Calculated properties

Formula  Space group  Functional  Result
hexagonal KAs4O6Br  P6/mmm, hexagonal  r2SCAN+rVV10  unit cell volume (12 atoms) 210.2 Å³
NbMo3CN3  P3m1  SevenNet-0 (machine-learned potential)  cell volume (8 atoms) 85.50 Å³; volume per atom 10.69 Å³
Ga2AlSbTe6  P1  r2SCAN+rVV10  cell volume 649.4 Å³; number of formula units Z 2
tetragonal HfZrSn  P4/nmm, tetragonal  r²SCAN  cell volume (Z = 2) 136.1 Å³
orthorhombic Ga5Pb  Cmmm, orthorhombic  r²SCAN  cell volume 247.9 Å³; number of formula units Z 2
cubic KSrSb  F-43m, cubic  rSCAN  conventional cell volume 512.5 Å³; number of atoms in the cell 12; volume per atom 42.71 Å³
NbPO5  P4/nmm  MACE-MPA-0 (machine-learned potential)  unit cell volume (14 atoms) 179.4 Å³
orthorhombic Ti2WSi6  C222, orthorhombic  r²SCAN  conventional cell volume (18 atoms) 246.4 Å³
AlAs  -  PET-OMat-S (machine-learned potential)  unit cell volume 188.4 Å³; number of formula units Z 4; volume per atom 23.55 Å³
tetragonal RuTi4Al5  P4/mmm, tetragonal  r²SCAN  cell volume (10 atoms) 156.5 Å³
orthorhombic Pr2CoCu3B4  C222, orthorhombic  GGA-PBEsol  unit-cell volume (20 atoms) 248.4 Å³
B19 MoRh  -  GGA-PBEsol  volume of the conventional unit cell 57.17 Å³; number of atoms in the cell 4; volume per atom 14.29 Å³
monoclinic Ag3In2  C2/m, monoclinic  GGA-PBEsol  volume of the conventional unit cell 200.4 Å³; number of formula units Z 2
rhombohedral Ba4HfSn2RuO12  R-3m, rhombohedral  MACE-MPA-0+D3(BJ) (machine-learned potential)  unit cell volume (hexagonal axes, 60 atoms) 896.2 Å³
monoclinic Sr6(O2)7  C2/m, monoclinic  r²SCAN  conventional cell volume (Z = 2) 633.6 Å³; volume per atom 15.84 Å³
rhombohedral Sc4Rh3Pd  R-3m, rhombohedral  r²SCAN  conventional cell volume (hexagonal axes) 404.6 Å³; number of atoms in the cell 24; volume per atom 16.86 Å³
orthorhombic Ta2TiMo9  Immm, orthorhombic  HSE12s  cell volume V (Z = 2) 376.1 Å³
orthorhombic CsHO  Cmc21, orthorhombic  r²SCAN  unit-cell volume 222.7 Å³; number of formula units Z 4; volume per atom 18.56 Å³
tetragonal Hf2ZrPd2  P4/mbm, tetragonal  r²SCAN  conventional cell volume (Z = 2) 194.2 Å³
tetragonal Cs3TaSe4  I-42m, tetragonal  r²SCAN  unit cell volume (Z = 2) 821.7 Å³
pyrite-type MgSe2  Pa-3, cubic  r²SCAN  unit-cell volume (Z = 4) 271.4 Å³
triclinic C16H11ClO  P1, triclinic  PET-OMat-S+D3(BJ) (machine-learned potential)  cell volume V (29 atoms) 288.1 Å³
tetragonal ZrTi2Pd5  I4/mmm, tetragonal  GGA-PBEsol  volume of the unit cell 504.7 Å³; number of atoms in the cell 32; volume per atom 15.77 Å³
monoclinic InGaAlS3  Cm, monoclinic  PET-OMat-S+D3(BJ) (machine-learned potential)  unit cell volume (24 atoms) 550.0 Å³
monoclinic C2N4O4Se3  C2/c, monoclinic  HSE06+D3  unit-cell volume (52 atoms) 883.2 Å³
Ga2BAs3  P3m1  GGA-PBEsol  conventional cell volume (6 atoms) 117.6 Å³; volume per atom 19.59 Å³
orthorhombic In2BiS4  Imma, orthorhombic  r²SCAN  unit cell volume 728.0 Å³; number of atoms in the cell 28; volume per atom 26.00 Å³
orthorhombic Sn2Cd3Se2Te3  Imm2, orthorhombic  GGA-PBEsol  cell volume 531.5 Å³; number of formula units Z 2
AlBN2  P-6m2  r2SCAN+rVV10  unit cell volume 44.39 Å³; number of formula units Z 1; volume per atom 11.10 Å³
cubic RaI2  Fm-3m, cubic  r²SCAN  unit-cell volume 613.9 Å³; number of atoms in the cell 12
rhombohedral Zr5AlSiC3  R3m, rhombohedral  r²SCAN  volume of the conventional unit cell (hexagonal axes) 482.8 Å³; number of formula units Z 3
hexagonal RhAs  P63/mmc, hexagonal  GGA-PBEsol  conventional cell volume (4 atoms) 63.41 Å³